r2SCAN gives wurtzite BeTe an average on-site IFC (Be) of 105 N/m and an average on-site IFC (Te) of 144 N/m.